DFT results

At the DFT (PBEsol) level, D022 NbAl3 [I4/mmm] (at 10 GPa) shows a direction-averaged Drude plasma frequency of 1.730 eV, a ħω_p,ab of 1.699 eV, a c-axis unscreened plasma energy of 1.791 eV, a ρ × λ (directional average) of 81.94 10⁻¹⁶ Ω m² and a resistivity–mean free path product in the basal plane of 81.68 10⁻¹⁶ Ω m².